formula	symmetry	method	result
Au3Ni4	No. 139	PBEsol	unit cell volume (14 atoms) 185.7 Å³; volume per atom 13.26 Å³
Ru2GeSi	P4/mmm	PBE	cell volume V 53.32 Å³; number of formula units Z 1
Np2PH2Te	No. 164	r2SCAN	unit-cell volume 108.7 Å³; number of formula units Z 1; volume per atom 18.12 Å³
Fe3Na2O6	No. 2	r2SCAN	unit cell volume 126.6 Å³; number of formula units Z 1